DFT results

r2SCAN run on indium gallium zinc oxide (P2/m), complex of gallium-site aluminum and a gallium monovacancy, alloy with ordered site occupancy (remark: the host may rearrange around Al_Ga–v_Ga(0); Al_Ga–v_Ga can rearrange into a lower defect; the host may rearrange around v_Ga(0); v_Ga can rearrange into a lower defect) finished: complex binding energy for (Al_Ga–V_Ga)^{0} from Al_Ga^{0} + V_Ga^{0} (energy cost of separating the pair) = 0.07 eV